crystal	space group	theory	result
rhombohedral Sc₂YAl₂N₅	R3m, rhombohedral	DFT (PBEsol)	conventional cell volume (hexagonal axes) 319.1 Å³; number of formula units Z 3
LuMgBC2	R3m	r2SCAN meta-GGA	unit cell volume (hexagonal axes) 200.7 Å³; number of atoms in the cell 15
rhombohedral Na₄NpSb₃Te₈	R3̄m, rhombohedral	r2SCAN+rVV10	unit cell volume (hexagonal axes, Z = 3) 1513 Å³; volume per atom 31.52 Å³
tetragonal cadmium silicon phosphide	I4̄2d, tetragonal	r2SCAN meta-GGA	cell volume (16 atoms) 339.0 Å³
zinc-blende beryllium telluride	-	AFQMC	unit cell volume (Z = 4) 178.6 Å³
hexagonal BaZnSi	P6₃/mmc, hexagonal	DFT (PBEsol)	unit cell volume (6 atoms) 155.1 Å³
rhombohedral CsAuF₂	R3̄m, rhombohedral	DFT (PBE)	conventional cell volume (hexagonal axes) 251.9 Å³; number of atoms in the cell 12
Th3Fe4Si4	I4/mmm	r2SCAN meta-GGA	volume of the unit cell (Z = 2) 389.0 Å³